First-principles data

compound & theory & remark & result \\
\hline
amorphous Zr$_{0.86}$Hf$_{0.14}$O$_{1.479}$N$_{0.347}$ & r2SCAN with HSE06's shift & a learned potential made the glass & computed E$_{Tauc}$ 3.70 eV; refractive index at 633 nm 2.332 \\
amorphous 46Bi$_{2}$O$_{3}$·35TiO$_{2}$·19GeO$_{2}$ & r2SCAN with HSE06's shift & a learned potential made the glass & computed E$_{Tauc}$ 3.554 eV; refractive index at 633 nm 2.298 \\
amorphous Sb$_{51}$Te$_{49}$ & r2SCAN with HSE06's shift & a learned potential made the glass; this method failed a lab check: Tauc gap, between like materials & computed E$_{Tauc}$ 0.545 eV \\
amorphous 69SnO$_{2}$·31ZnO & r2SCAN with HSE06's shift & a learned potential made the glass & computed E$_{Tauc}$ 2.249 eV; refractive index at 633 nm 2.065 \\
amorphous Ge$_{14}$Sb$_{16}$Te$_{63}$Se$_{7}$ & r2SCAN with HSE06's shift & a learned potential made the glass; this method failed a lab check: Tauc gap, between like materials & computed E$_{Tauc}$ 0.622 eV \\
amorphous Sb50Ge17Te24Se9 & r2SCAN with HSE06's shift & a learned potential made the glass; this method failed a lab check: Tauc gap, between like materials & computed E$_{Tauc}$ 0.365 eV \\
amorphous 61.7La$_{2}$O$_{3}$·26.1TiO$_{2}$·12.2Y$_{2}$O$_{3}$ & r2SCAN with HSE06's shift & a learned potential made the glass & computed E$_{Tauc}$ 4.731 eV; refractive index at 633 nm 2.070 \\
amorphous 69.8HfO$_{2}$·26SiO$_{2}$·4.2La$_{2}$O$_{3}$ & r2SCAN with HSE06's shift & a learned potential made the glass & computed E$_{Tauc}$ 5.829 eV; refractive index at 633 nm 1.941 \\